Simulation summary

Calculations on Cu4CoGe2S7 [C2] with r2SCAN yield a lattice vibrational entropy at 50 K of 42 J/(mol K), a lattice vibrational entropy at 100 K of 133 J/(mol K), a lattice vibrational entropy at 200 K of 294 J/(mol K), a lattice vibrational entropy at 298 K of 413 J/(mol K), a lattice vibrational entropy at 600 K of 644 J/(mol K) and a lattice vibrational entropy at 1000 K of 819 J/(mol K).
With PBEsol+DMFT, we obtain for a (010)-oriented RhCoCuAl3 surface [Amm2] (8.3 Å film) a linear specific heat coefficient γ of 8.304 mJ/(mol K²).
Calculations on Y2RhAgC [P4/mmm] with r2SCAN yield an energy above hull (E_hull) of 45 meV atom⁻¹, an E_coh per atom of 5.36 eV atom⁻¹, an electronic density of states at the Fermi level N(E_F) of 0.28 per eV per atom, an unenhanced Sommerfeld coefficient γ of 3.35 mJ/(mol K²) and a calculated density of 6.89 g cm⁻³.
Calculations on AgNi4S8 [F-43m] with r2SCAN yield an energy above hull (E_hull) of 96 meV atom⁻¹, an E_coh per atom of 3.78 eV atom⁻¹, an electronic density of states at the Fermi level N(E_F) of 0.41 per eV per atom, an unenhanced Sommerfeld coefficient γ of 12.6 mJ/(mol K²) and a calculated density of 4.41 g cm⁻³.
Calculations on CoPt3O8 [R-3m] with r2SCAN+rVV10 yield a molar heat capacity at constant volume at 50 K of 26 J/(mol K), a molar heat capacity at constant volume at 100 K of 64 J/(mol K), a molar heat capacity at constant volume at 200 K of 146 J/(mol K), a molar heat capacity at constant volume at 298 K of 206 J/(mol K), a molar heat capacity at constant volume at 600 K of 270 J/(mol K) and a molar heat capacity at constant volume at 1000 K of 288 J/(mol K).
With r2SCAN+rVV10, we obtain for HgMn4S8 [P-1] an energy above hull (E_hull) of 52 meV atom⁻¹, an E_coh per atom of 3.72 eV atom⁻¹, an electronic density of states at the Fermi level N(E_F) of 0.07 per eV per atom, an unenhanced Sommerfeld coefficient γ of 2.2 mJ/(mol K²), a calculated density of 4.21 g cm⁻³ and a ΔH_f (incl. SOC) of -0.709 eV atom⁻¹.
Calculations on NiIn in which zinc replaces 5 of 12 indium atoms with r2SCAN (remark: it fails the test of stability) yield a volume change vs. the unreacted elements of -1.68 %, a formation enthalpy of -0.172 eV/atom and an energy relative to competing phases of 0.063 eV/atom.
Calculations on Ti4GaAlC2 [P-6m2] with r2SCAN yield an energy above hull (E_hull) of 0.0 meV atom⁻¹, an E_coh per atom of 5.87 eV atom⁻¹, an electronic density of states at the Fermi level N(E_F) of 0.31 per eV per atom, an unenhanced Sommerfeld coefficient γ of 5.92 mJ/(mol K²) and a calculated density of 4.72 g cm⁻³.